Calculated properties

## FrAgH2 (Fd-3m, No. 227)
r2SCAN shifted to the HSE06 gap results
long-wavelength refractive index: 2.18
electronic dielectric constant: 4.74
n(589 nm): 2.30
Abbe value: 12
direct optical absorption onset E_onset at 1 μm⁻¹: 3.42 eV
calculated onset–gap separation (E_onset − E_gap): 0.05 eV